Computed values

cubic SrTiO3 (Pm-3m), neutral H interstitial, 40-atom cell, from the pure elements
functional: SCAN
remark: doubtful: it includes the strain energy of another functional's geometry
formation enthalpy: 3.49 eV